First-principles data

Compound, Space group, Method, Result
F2 Ge1 O4 V2, "Pnma, orthorhombic", r2SCAN+U, electron density of states mass 10 m_e; effective density of conduction states at 300 K 8.4e+20 per cm³; distance to the next conduction band of its spin 0.00 eV; hole mass 14 m_e; hole density of states mass 11 m_e; effective density of valence states at 300 K 8.6e+20 per cm³
Al1 Pd2 Pt1, "I4/mcm, tetragonal", r2SCAN, bulk modulus 198 GPa